Computed values

r2SCAN meta-GGA run on Pb4N2BrI (R-3m, No. 166) finished: mean density of states in a window of roughly ±0.2 eV centred on EF = 0.094 states/eV per atom
WC run on Mg2ScAu (P4mm, No. 99) finished: mean density of states in a window of roughly ±0.2 eV centred on EF = 0.479 states/eV per atom
r2SCAN meta-GGA run on CoIrGe2 (Pmc21, No. 26), lattice parameters set to RuIrGe2 values finished: mean density of states in a window of roughly ±0.2 eV centred on EF = 0.328 states/eV per atom, spin polarization P close to the Fermi level = 0.14 %, largest on-site spin moment = 0.909 Bohr magnetons
DFT (PBEsol) run on TiAlH6 (R-3, No. 148) finished: mean density of states in a window of roughly ±0.2 eV centred on EF = 0.298 states/eV per atom